Computed values

crystal  space group  theory  bandwidth of hyperbolic dispersion [eV]  absorptive part ε2 of the interband dielectric function averaged from 800 to 2500 nm
Y5Ru2In2  Cmce  r2SCAN meta-GGA  0.00  48
Y6Se3S2  R-3m  r2SCAN+rVV10  0.00  37
Sc2MgZn8  Immm  r2SCAN meta-GGA  0.00  52
Y₆CuSe₅  C2/m  r2SCAN meta-GGA  0.00  24
La2Ga3Al5  Ibam  r2SCAN meta-GGA  0.00  46
Ca₂Pd₃GaSi₄  P4̄m2  r2SCAN meta-GGA  0.00  33
Au4In3Sn3  P3m1  r2SCAN meta-GGA  0.00  57
TiTa4B6  Cmmm  r2SCAN meta-GGA  0.00  39
Ba₂Au₃ZnIn₄  P4̄m2  r2SCAN meta-GGA  0.00  26
Mg₆Pt₂Ag  P3̄m1  r2SCAN meta-GGA  0.00  30
Ba₂Ge₃Si  Fmmm  r2SCAN meta-GGA  0.00  34
Y₅IrAu₂  Pbam  r2SCAN meta-GGA  0.00  36
Ba₄Zn₄N  I4/mmm  r2SCAN meta-GGA  0.00  14
La₄CoIn₃  P4/mmm  r2SCAN meta-GGA  0.00  34
Y₃Ir₃Ga  Cmcm  r2SCAN meta-GGA  0.00  38
Mg₃Rh₃Bi  R3̄m  r2SCAN meta-GGA  0.00  32